Simulation summary

crystal; space group; case; theory; remark; result
BiBr₂I; C2/m; -; r2SCAN meta-GGA; doubtful: it includes the strain energy of another functional's geometry; formation energy -0.9 eV per atom
wurtzite ZnTe; -; (10-10) in-plane biaxial strain of +2.4%, no out-of-plane cell relaxation; Stillinger-Weber (force field); -; "energy relative to the unstrained cell 11.91 meV/atom; mean in-plane stress, positive in tension 2.755 GPa"